Formula	Symmetry	Functional	Result
CrWHf	Imma	r²SCAN+SOC	Cr orbital moment for magnetization along the c axis -0.045 μB; local orbital moment on Cr for spin quantisation along the a axis -0.053 μB
VNaRb2F6	R-3m	r²SCAN+SOC	V orbital moment for magnetization along the c axis -0.025 μB; local orbital moment on V for spin quantisation along the a axis -0.039 μB